monoclinic ordered Na0.5Li1.5BeTeS [Cm, #8] was studied in optB88-vdW (remark: doubtful: it includes the strain energy of another functional's geometry), where its ΔH_mix relative to NaLi3Be2S4 (Cm) and NaLi3Be2Te4 (Cm) equals 19.64 meV/atom.